| Formula | Space group | Functional | Net moment [μB/atom] |
|---|---|---|---|
| Na2PbPuS4 | P2/m, No. 10 | DFT-r2SCAN | 0.00 |